PBEsol run on stannite Cu₂CoGeSe₄ finished: net magnetic moment = 0.00 μB/formula unit
r2SCAN run on tetragonal SmAu₂Ge₂ (No. 129) (remark: 4f moments left out) finished: net magnetic moment = 0.00 μB/formula unit
PBE+U run on half-Heusler MnNiSb finished: net magnetic moment = 4.40 μB/formula unit
r2SCAN run on orthorhombic Rb₂NiAs₂ (No. 63) finished: net magnetic moment = 0.00 μB/formula unit
r2SCAN run on triclinic Pa₂Mo₂O₁₁ (No. 2) finished: net magnetic moment = 0.00 μB/formula unit
r2SCAN+rVV10 run on monoclinic MgSeO₃ (No. 11) finished: net magnetic moment = 0.00 μB/formula unit
r2SCAN+U+rVV10 run on BaAgCuBr5 (C2/c) finished: net magnetic moment = 0.00 μB/formula unit
MS0 run on orthorhombic CoPdPt (No. 44) (remark: another spin order may be lower) finished: net magnetic moment = 2.68 μB/formula unit
r2SCAN run on Zr5Ir3 (P63/mcm) finished: net magnetic moment = 0.00 μB/formula unit
PBE run on CaPb3N (Pm-3m) finished: net magnetic moment = 0.44 μB/formula unit
r2SCAN run on tetragonal V₂Pt₃ (No. 139) finished: net magnetic moment = 0.00 μB/formula unit
revTPSS run on tetragonal MnCo (No. 123) finished: net magnetic moment = 0.00 μB/formula unit
r2SCAN run on tetragonal La₅Te₄ (No. 87) finished: net magnetic moment = 0.00 μB/formula unit
r2SCAN+rVV10 run on tetragonal AgBeP (No. 129) finished: net magnetic moment = 0.00 μB/formula unit
r2SCAN run on hexagonal SrTl₃ (No. 194) finished: net magnetic moment = 0.00 μB/formula unit
r2SCAN+rVV10 run on tetragonal TiTcRuSb (No. 129) finished: net magnetic moment = 0.00 μB/formula unit
r2SCAN run on Sc2InAl (Fm-3m) finished: net magnetic moment = 0.00 μB/formula unit
r2SCAN+rVV10 run on Hg3ZrTe2Cl6 (P21/c) finished: net magnetic moment = 0.00 μB/formula unit
r2SCAN run on Zn5Ga16Ge3As24 (P2) finished: net magnetic moment = 0.00 μB/formula unit
PBE run on orthorhombic WCoB (No. 62) finished: net magnetic moment = 0.00 μB/formula unit
r2SCAN+U run on monoclinic CaY₃Mn₄O₁₂ (No. 6) finished: net magnetic moment = 15.0 μB/formula unit
r2SCAN run on monoclinic Ba₃ScRhBi₄ (No. 8) finished: net magnetic moment = 0.00 μB/formula unit
r2SCAN run on hexagonal ThRhAl (No. 189) finished: net magnetic moment = 0.00 μB/formula unit
PBEsol run on Fe3Pt2PdNi6 (Pmm2) (remark: another spin order may be lower) finished: net magnetic moment = 13.76 μB/formula unit
vdW-DF run on β-Cu₂P₂O₇ (No. 12) finished: net magnetic moment = 0.00 μB/formula unit
r2SCAN+rVV10 run on triclinic CaMnBr₅Cl (No. 1) (remark: another spin order may be lower) finished: net magnetic moment = 3.00 μB/formula unit
r2SCAN+rVV10 run on rhombohedral Ni₃GaAs₃ (No. 166) finished: net magnetic moment = 0.00 μB/formula unit
r2SCAN run on cubic Cd₂Re₂O₇ (No. 227) (remark: other calculations of this phase find no net moment) finished: net magnetic moment = 4.00 μB/formula unit
r2SCAN run on hexagonal CoPd₃Ge₂ (No. 189) finished: net magnetic moment = 0.00 μB/formula unit
r2SCANh run on rhombohedral NaZn₄AsP₂ (No. 166) finished: net magnetic moment = 0.00 μB/formula unit
r2SCAN run on Ca4Zr4Ge7RuO28 (P1) finished: net magnetic moment = 0.00 μB/formula unit
vdW-DF3-opt2 run on 1T-TaS₂ finished: net magnetic moment = 0.00 μB/formula unit